Calculated properties

ThSF2 (space group Pmmn); r²SCAN; unit cell volume (8 atoms): 130.1 Å³
C2 Ga1 Ta1 (space group R3m); GGA-PBE; unit cell volume (hexagonal axes): 166.5 Å³; number of formula units Z: 3
Cu4 Ti3 (space group I4/mmm); GGA-PBE; unit cell volume (Z = 2): 197.0 Å³; volume per atom: 14.07 Å³
Ga3ScO6 (space group R-3); GGA-PBEsol; unit cell volume (hexagonal axes): 632.2 Å³; number of atoms in the cell: 60